## cubic Laves phase LuIr2
PBE results
total magnetic moment per formula unit: 0.00 μB

## GeMoO4 (space group No. 109)
r2SCAN0 results
net magnetic moment: 2.00 μB/formula unit

## Mg2NiTa2O8 (space group No. 15)
r2SCAN+U results
remark: the magnetic order is undecided
magnetic moment per formula unit: 2.00 μB

## ZrVMo (space group No. 74)
r2SCAN results
net moment: 0.00 μB/formula unit

## Ba3OsN3 (space group No. 176)
r2SCAN results
total magnetic moment per formula unit: 0.00 μB

## MgMnS3 (space group No. 70)
r2SCAN+rVV10 results
net moment: 0.00 μB/formula unit

## BeB2 (beryllium diboride) (space group No. 191)
PBE results
magnetic moment: 0.00 μB/formula unit

## NpF5 (space group I4/m)
r2SCAN results
total spin moment: 0.00 μB per formula unit

## CoPt5 (space group P4/mmm)
r2SCAN results
magnetic moment per formula unit: 3.80 μB

## Ti3V3Sn2 (space group No. 25)
r2SCAN results
total spin moment: 0.00 μB/formula unit

## B6O3N4 (space group No. 189)
r2SCAN results
net moment per formula unit: 0.00 μB

## Mg2Mn3S2Te3 (space group No. 160)
r2SCAN results
remark: another spin order may be lower
total spin moment per formula unit: 15.0 μB

## Ge15P8Te4 (space group Pm-3n)
r2SCAN+rVV10 results
net moment per formula unit: 0.00 μB

## 2H-TaTe2 (space group P63/mmc)
r2SCAN+rVV10 results
magnetic moment: 0.00 μB/formula unit

## CaRuO3 (calcium ruthenium trioxide) (space group No. 140)
PBEsol results
total spin moment per formula unit: 0.33 μB

## Fe3Zn (space group No. 166)
PBEsol+SOC results
remark: another spin order may be lower
total spin moment: 7.33 μB/formula unit